formula; space group; system; theory; result
alpha-Cu3(AsO4)2; P21/c, No. 14; -; r2SCAN; electron band mass 12.00 m_0
FeCoPt2; Cm; (010) surface, 4.0 Å film; HSE06; magnetization M 1.68 μ_B/atom
Na2Ca3Ta2O9; R32, No. 155; -; r2SCAN; "density of states effective mass for electrons 0.83 m_0; Nc at 300 K 1.9e+19 per cm³; energy separation to the next conduction band 0.98 eV; hole effective mass 4.0 m_0; mdh* 8.4 m_0; VB effective density of states at 300 K 6.1e+20 per cm³"
Er7Ga2Si6; Immm, No. 71; wavelength: 633, thickness: 10; r2SCAN+rVV10; "CIELAB b* -1; chroma √(a*² + b*²) 3; α_sol (flat surface) 52 %; visible light transmittance of a film 10 nm thick 27 %; hyperbolic bandwidth 0.00 eV; difference in %R between polarizations (λ = 633 nm) 3 points"